Simulation summary

1T-titanium disulphide
functional: r²SCAN+rVV10
lattice vibrational free energy at 50 K: 43 meV atom⁻¹
lattice vibrational free energy at 100 K: 41 meV atom⁻¹
lattice vibrational free energy at 200 K: 28 meV atom⁻¹
lattice vibrational free energy at 298 K: 6 meV atom⁻¹

CsRbTiSe2S (space group C2/m)
functional: r²SCAN+rVV10 shifted to the HSE06 gap
b-axis refractive index at 589 nm: 2.16
refractive index for 589 nm light polarised at an angle of 9° to the a-axis: 2.27
n (λ = 589 nm, E nearly ⊥ ab): 2.40

orthorhombic SrSnO3(001) on tetragonal CuGaSe2(110)
functional: r²SCAN+rVV10 with HSE06 band edges
ΔEv (film relative to the substrate): -2.92 eV
ΔEc (film relative to the substrate): -0.709 eV

WAlO4 (space group C2/m, No. 12), Pb_W center, 1 out of 8
functional: hybrid DFT (HSE06)
cell length a: 9.111 Å
unit-cell parameter b: 5.802 Å
cell length c: 4.559 Å
doped-site bond distance d_avg, averaged over the 6 nearest neighbours: 2.121 Å
ΔV/V (per-atom volumes): 2.005 %